We ran PBEsol on Hf2Ge in I4/mcm (+3% uniaxial strain along [100]) and found that its unscreened plasma energy averaged over polarisation directions is 3.649 eV, its orientationally averaged ρλ figure of merit is 18.94 10⁻¹⁶ Ω m², its strain energy per atom is 11.22 meV per atom and its longitudinal stress in uniaxial tension (+) or compression (−) is 6.236 GPa.

We ran vdW-DF2 on the (11-20) Pb3CdSnS5 surface in R3m, #160 (8.2-Å-thick slab) and found that its surface EA is 3.61 eV.

We ran r2SCAN on ScMg2Rh4In in P4/mmm, #123 and found that its Vzz(Sc) is 0.53 ×10²¹ V/m², its ηQ(Sc) is 0.00, its Sc quadrupolar coupling constant CQ (absolute value) is 2.84 MHz, its max. NQR freq. (Sc) is 0.609 MHz, its Vzz(Rh) is 2.66 ×10²¹ V/m² and its ηQ(Rh) is 0.84.

We ran r2SCAN+rVV10 on BaTl2Sb in P4mm, #99 and found that its Vzz(Ba) is 3.72 ×10²¹ V/m², its ηQ(Ba) is 0.00, its Ba quadrupolar coupling constant CQ (absolute value) is 21.2 MHz, its max. NQR freq. (Ba) is 10.6 MHz, its Vzz(Tl) is 10.3 ×10²¹ V/m² and its ηQ(Tl) is 0.35.